We ran r2SCAN+D3(BJ)-ATM on Sr4N2HCl [R-3m] and found that its softest optical mode frequency at q = 0 (negative if unstable) is 45.66 1/cm, its orientationally averaged electronic relative permittivity ε$_{r}$,∞ is 4.662, its polarization-averaged long-wavelength refractive index is 2.159 and its optical anisotropy Δn (n$_{e}$ − n$_{o}$) is -0.078.

When ZnV$_{2}$Ga$_{4}$ [I4/mmm] is calculated with DFT (PBEsol), the softest optical mode frequency at q = 0 (negative if unstable) is -50.09 1/cm.

We ran DFT (r2SCAN) on Hf$_{2}$ZrTi$_{3}$N$_{6}$ [C2/m] (+1.6% uniaxial strain along [100]) and found that its softest optical mode frequency at q = 0 (negative if unstable) is 64.39 1/cm.

We ran DFT (r2SCAN) on V$_{3}$Cu$_{2}$ [I4/mmm] (at 4 GPa) and found that its softest optical mode frequency at q = 0 (negative if unstable) is 153.0 1/cm.

We ran hybrid DFT (HSE06) on L21 NbRu$_{2}$Al (+0.5% biaxial strain in the (001) plane) and found that its softest optical mode frequency at q = 0 (negative if unstable) is 206.4 1/cm.

We ran MACE-MPA-0 (machine-learned potential) on CsNa$_{2}$Bi [Pmmn] (-0.5% uniaxial strain along [010]) and found that its softest optical mode frequency at q = 0 (negative if unstable) is 37.00 1/cm.

When VNb$_{2}$ [I4/mmm] (on the lattice of VMo2) is calculated with HISS, the softest optical mode frequency at q = 0 (negative if unstable) is 173.3 1/cm.

When ScPtPd2 [P4/mmm] (at 10 GPa) is calculated with DFT (r2SCAN), the softest optical mode frequency at q = 0 (negative if unstable) is 138.8 1/cm.

We ran hybrid DFT (HSE06) on Co5Al4Si [P4/mmm] (remark: doubtful) and found that its softest optical mode frequency at q = 0 (negative if unstable) is 101.3 1/cm.

We ran PET-MAD-S 1.6 (machine-learned potential) on Rb$_{2}$NaHgF$_{6}$ [Fm$\bar{3}$m] (on the lattice of Rb2NaZnF6) and found that its softest optical mode frequency at q = 0 (negative if unstable) is 39.12 1/cm.

When Ba$_{2}$CoAuN [P4/mmm] (at 4.5 GPa) is calculated with DFT (r2SCAN), the softest optical mode frequency at q = 0 (negative if unstable) is 30.78 1/cm.

We ran DFT (r2SCAN) on PdAg$_{2}$ [P$\bar{3}$m1] and found that its softest optical mode frequency at q = 0 (negative if unstable) is 68.61 1/cm.

We ran DFT (r2SCAN) on InAl$_{3}$P$_{4}$ [Pmm2] and found that its softest optical mode frequency at q = 0 (negative if unstable) is 85.13 1/cm.

We ran PET-OMAD-S (machine-learned potential) on TaZrSi [Fmmm] and found that its softest optical mode frequency at q = 0 (negative if unstable) is 104.6 1/cm.

When TiMo$_{2}$ [P4/nmm] is calculated with PET-MAD-S 1.6 (machine-learned potential), the softest optical mode frequency at q = 0 (negative if unstable) is 96.17 1/cm.

When Mn$_{6}$N [P$\bar{3}$1m] (-1.6% biaxial strain in the (0001) plane) is calculated with SevenNet-l3i5 (machine-learned potential), the softest optical mode frequency at q = 0 (negative if unstable) is 74.71 1/cm.

When Ti$_{3}$MoIr$_{2}$ [Cmmm] (-1% biaxial strain in the (001) plane) is calculated with MACE-MPA-0 (machine-learned potential), the softest optical mode frequency at q = 0 (negative if unstable) is 87.73 1/cm.

When GeMoTe$_{3}$ [R$\bar{3}$] is calculated with r2SCAN+rVV10, the softest optical mode frequency at q = 0 (negative if unstable) is 66.86 1/cm.

When InY2Al4N7 [R3m] is calculated with PET-MAD-S 1.6 (machine-learned potential), the softest optical mode frequency at q = 0 (negative if unstable) is -33.80 1/cm.

We ran PET-MAD-S 1.6 (machine-learned potential) on MgAg2GeSe4 [I-4] (+1.6% uniaxial strain along [100]) and found that its softest optical mode frequency at q = 0 (negative if unstable) is 22.39 1/cm.

When CaPtLi2 [P4/mmm] (on the lattice of CaPtAu2) is calculated with rev-vdW-DF2, the softest optical mode frequency at q = 0 (negative if unstable) is 29.18 1/cm.

When Li$_{2}$HgS$_{2}$ [I4/mmm] is calculated with BEEF-vdW, the softest optical mode frequency at q = 0 (negative if unstable) is -81.36 1/cm.

When CsMg$_{4}$Sb$_{3}$ [P4/mmm] is calculated with DFT (PBEsol), the softest optical mode frequency at q = 0 (negative if unstable) is 40.97 1/cm.

We ran DFT (PBEsol) on MgCd$_{4}$S$_{5}$ [I$\bar{4}$m2] and found that its softest optical mode frequency at q = 0 (negative if unstable) is 42.20 1/cm, its orientationally averaged electronic relative permittivity ε$_{r}$,∞ is 5.807 and its polarization-averaged long-wavelength refractive index is 2.410.

We ran rev-vdW-DF2 on GaBP$_{2}$ [R3m] and found that its softest optical mode frequency at q = 0 (negative if unstable) is 125.2 1/cm.

When L12 Pt3Sn [Pm-3m] is calculated with PET-MAD-S 1.6 (machine-learned potential), the softest optical mode frequency at q = 0 (negative if unstable) is 83.30 1/cm.

We ran PET-OMat-S (machine-learned potential) on SrNiZnAl$_{2}$ [I4mm] (on the lattice of SrPtZnAl2) and found that its softest optical mode frequency at q = 0 (negative if unstable) is 104.9 1/cm.

When PbMgZn$_{2}$Se$_{2}$Te$_{2}$ [Cm] (on the lattice of PbZn2CdSe2Te2) is calculated with hybrid DFT (HSE06) (remark: doubtful: this method may have relaxed the cell to another structure than the given one), the softest optical mode frequency at q = 0 (negative if unstable) is 30.67 1/cm.

When HfZr$_{3}$N [Pm$\bar{3}$m] is calculated with DFT (LDA), the softest optical mode frequency at q = 0 (negative if unstable) is 144.1 1/cm.

We ran DFT (r2SCAN) on Cd7HgS8 [P3m1] and found that its softest optical mode frequency at q = 0 (negative if unstable) is 17.90 1/cm, its mean κ$_{lat}$ (T = 300 K) is 3.936 W/m-K, its basal-plane (⊥ c) lattice thermal conductivity at T = 300 K is 4.781 W/m-K, its phonon thermal conductivity along the c-axis at 300 K is 2.244 W/m-K and its directionally averaged lattice thermal conductivity at 300 K without isotope scattering is 4.062 W/m-K.

We ran r2SCAN+rVV10 on HfTiPtS$_{6}$ [P3m1] and found that its softest optical mode frequency at q = 0 (negative if unstable) is 22.99 1/cm.

When LiLu2RuO6 [P21/c] (-0.8% uniaxial strain along [010]) is calculated with DFT (r2SCAN), the softest optical mode frequency at q = 0 (negative if unstable) is 59.34 1/cm.